With r²SCAN, we obtain for orthorhombic ordered Ga0.25Al0.75N (Pmn21) (remark: signs depend on the cell's orientation) an electronic contribution to the electro-optic coefficient r33 of 0.35 pm/V, an electronic contribution to the electro-optic coefficient r23 of 0.10 pm/V, an electronic contribution to the electro-optic coefficient r13 of 0.10 pm/V, an electronic contribution to the electro-optic coefficient r42 of 0.09 pm/V and an electronic contribution to the electro-optic coefficient r51 of 0.10 pm/V. With PBEsol, we obtain for Pt2AgS4 (P2/m) a calculated smallest direct gap of 0.726 eV. Calculations on monoclinic Ag2PoSe3 (C2/c) with r²SCAN+rVV10 yield an unscreened Drude plasma frequency ħω_p of 1.55 eV, a minimum unscreened ħω_p over polarizations of 0.89 eV, a lowest plasmon energy of 15.24 eV, a Q_LSP (−ε′/ε″) at 633 nm of 0.06, an opaque-surface solar absorptance α_sol of 37 % and a visible transmittance T_vis at a film thickness of 10 nm of 16 %. Calculations on tetragonal Cr-Fe-Ru compound CrFeRu2 (P4/mmm) with r²SCAN yield a closest Cr–Ru contact distance of 2.62 angstrom and a closest Fe–Ru contact distance of 2.62 angstrom.